{"compound": "YAg6Ga2", "space_group": "P4/mmm, no. 123", "method": "r2SCAN", "absorption cross section per unit volume of a small sphere in water from 400 to 700 nm [μm²/μm³]": 28, "absorption cross section per unit volume of a small sphere in water from 700 to 1350 nm [μm²/μm³]": 3.2}
{"compound": "SrRhSn", "space_group": "C2/m", "method": "r2SCAN", "absorption cross section per unit volume of a small sphere in water from 400 to 700 nm [μm²/μm³]": 24, "absorption cross section per unit volume of a small sphere in water from 700 to 1350 nm [μm²/μm³]": 4.8}
{"compound": "LaRhPdAu", "space_group": "Pmmm, no. 47", "method": "r2SCAN", "absorption cross section per unit volume of a small sphere in water from 400 to 700 nm [μm²/μm³]": 9.4, "absorption cross section per unit volume of a small sphere in water from 700 to 1350 nm [μm²/μm³]": 4.6}
{"compound": "Ca2AgGe2Si", "space_group": "Fmmm", "method": "r2SCAN", "absorption cross section per unit volume of a small sphere in water from 400 to 700 nm [μm²/μm³]": 10, "absorption cross section per unit volume of a small sphere in water from 700 to 1350 nm [μm²/μm³]": 5.8}
{"compound": "Zr3Tc", "space_group": "Immm, no. 71", "method": "r2SCAN", "absorption cross section per unit volume of a small sphere in water from 400 to 700 nm [μm²/μm³]": 10, "absorption cross section per unit volume of a small sphere in water from 700 to 1350 nm [μm²/μm³]": 4.9}
{"compound": "CoRhIr2", "space_group": "I4/mmm, no. 139", "method": "r2SCAN", "absorption cross section per unit volume of a small sphere in water from 400 to 700 nm [μm²/μm³]": 6.7, "absorption cross section per unit volume of a small sphere in water from 700 to 1350 nm [μm²/μm³]": 2.1}
{"compound": "Cu9Au2Ge", "space_group": "P4/mmm, no. 123", "method": "r2SCAN", "absorption cross section per unit volume of a small sphere in water from 400 to 700 nm [μm²/μm³]": 23, "absorption cross section per unit volume of a small sphere in water from 700 to 1350 nm [μm²/μm³]": 2.4}
{"compound": "La2AuGe3", "space_group": "C2/m, no. 12", "method": "r2SCAN", "absorption cross section per unit volume of a small sphere in water from 400 to 700 nm [μm²/μm³]": 12, "absorption cross section per unit volume of a small sphere in water from 700 to 1350 nm [μm²/μm³]": 5.1}
{"compound": "Ti3ZnN", "space_group": "P63/mmc", "method": "r2SCAN", "absorption cross section per unit volume of a small sphere in water from 400 to 700 nm [μm²/μm³]": 14, "absorption cross section per unit volume of a small sphere in water from 700 to 1350 nm [μm²/μm³]": 4.1}
{"compound": "YNi2Zn2", "space_group": "I4/mmm", "method": "r2SCAN", "absorption cross section per unit volume of a small sphere in water from 400 to 700 nm [μm²/μm³]": 21, "absorption cross section per unit volume of a small sphere in water from 700 to 1350 nm [μm²/μm³]": 4.5}
{"compound": "Mg4Ni3Rh", "space_group": "R-3m, no. 166", "method": "r2SCAN", "absorption cross section per unit volume of a small sphere in water from 400 to 700 nm [μm²/μm³]": 25, "absorption cross section per unit volume of a small sphere in water from 700 to 1350 nm [μm²/μm³]": 4.5}
{"compound": "ZrPtZn", "space_group": "Cmcm, no. 63", "method": "r2SCAN", "absorption cross section per unit volume of a small sphere in water from 400 to 700 nm [μm²/μm³]": 16, "absorption cross section per unit volume of a small sphere in water from 700 to 1350 nm [μm²/μm³]": 6.0}
{"compound": "Sr3Rh2Zn9", "space_group": "Immm", "method": "r2SCAN", "absorption cross section per unit volume of a small sphere in water from 400 to 700 nm [μm²/μm³]": 24, "absorption cross section per unit volume of a small sphere in water from 700 to 1350 nm [μm²/μm³]": 4.9}
{"compound": "ZnIn7", "space_group": "Fm-3m, no. 225", "method": "r2SCAN", "absorption cross section per unit volume of a small sphere in water from 400 to 700 nm [μm²/μm³]": 3.1, "absorption cross section per unit volume of a small sphere in water from 700 to 1350 nm [μm²/μm³]": 0.96}
{"compound": "SrCaAgZn", "space_group": "Amm2, no. 38", "method": "r2SCAN", "absorption cross section per unit volume of a small sphere in water from 400 to 700 nm [μm²/μm³]": 41, "absorption cross section per unit volume of a small sphere in water from 700 to 1350 nm [μm²/μm³]": 5.2}
{"compound": "Ag2AuGe", "space_group": "C2/c, no. 15", "method": "r2SCAN", "absorption cross section per unit volume of a small sphere in water from 400 to 700 nm [μm²/μm³]": 17, "absorption cross section per unit volume of a small sphere in water from 700 to 1350 nm [μm²/μm³]": 3.1}
{"compound": "Y5ZnSe4", "space_group": "I4/m, no. 87", "method": "r2SCAN", "absorption cross section per unit volume of a small sphere in water from 400 to 700 nm [μm²/μm³]": 28, "absorption cross section per unit volume of a small sphere in water from 700 to 1350 nm [μm²/μm³]": 8.8}
{"compound": "SrAg2Al2", "space_group": "P4/nmm, no. 129", "method": "r2SCAN", "absorption cross section per unit volume of a small sphere in water from 400 to 700 nm [μm²/μm³]": 30, "absorption cross section per unit volume of a small sphere in water from 700 to 1350 nm [μm²/μm³]": 4.4}
{"compound": "La3Pd3Te4", "space_group": "I-43d, no. 220", "method": "r2SCAN+rVV10", "absorption cross section per unit volume of a small sphere in water from 400 to 700 nm [μm²/μm³]": 8.7, "absorption cross section per unit volume of a small sphere in water from 700 to 1350 nm [μm²/μm³]": 2.9}
{"compound": "Sr2CaGe2N2", "space_group": "P21/m, no. 11", "method": "r2SCAN", "absorption cross section per unit volume of a small sphere in water from 400 to 700 nm [μm²/μm³]": 9.7, "absorption cross section per unit volume of a small sphere in water from 700 to 1350 nm [μm²/μm³]": 7.8}
{"compound": "Y3ZrCu4", "space_group": "P4/mmm, no. 123", "method": "r2SCAN", "absorption cross section per unit volume of a small sphere in water from 400 to 700 nm [μm²/μm³]": 26, "absorption cross section per unit volume of a small sphere in water from 700 to 1350 nm [μm²/μm³]": 7.3}
{"compound": "RbPtPb", "space_group": "C2/m, no. 12", "method": "r2SCAN", "absorption cross section per unit volume of a small sphere in water from 400 to 700 nm [μm²/μm³]": 24, "absorption cross section per unit volume of a small sphere in water from 700 to 1350 nm [μm²/μm³]": 6.6}
{"compound": "ordered Ta0.5Nb1.5Se", "space_group": "C2/m, no. 12", "method": "r2SCAN", "absorption cross section per unit volume of a small sphere in water from 400 to 700 nm [μm²/μm³]": 14, "absorption cross section per unit volume of a small sphere in water from 700 to 1350 nm [μm²/μm³]": 4.9}
{"compound": "La2Pt4InGa3", "space_group": "P-4m2", "method": "r2SCAN", "absorption cross section per unit volume of a small sphere in water from 400 to 700 nm [μm²/μm³]": 23, "absorption cross section per unit volume of a small sphere in water from 700 to 1350 nm [μm²/μm³]": 6.2}